Simulation summary

NaSnCl3 in Pm, no. 6 | HSE06 | formation energy -1.4 eV atom⁻¹
C15 Laves phase TaV2 | revTPSS | formation energy -0.1 eV atom⁻¹
RbIrPoO6 in P312, no. 149 | r²SCAN | formation energy -1.0 eV atom⁻¹
TaRh7 in Fm-3m, no. 225 | SCAN | formation energy -0.3 eV atom⁻¹
spinel CuRh2S4 in Fd-3m, no. 227 | PBE0 | formation energy -0.6 eV atom⁻¹
LiGdAu2 in P63/mmc, no. 194 | r²SCAN | formation energy -0.7 eV atom⁻¹
Ti3Fe5B2 in P4/mbm, no. 127 | r²SCAN | formation energy -0.3 eV atom⁻¹
La2PS in R-3m, no. 166 | r²SCAN+rVV10 | formation energy -2.2 eV atom⁻¹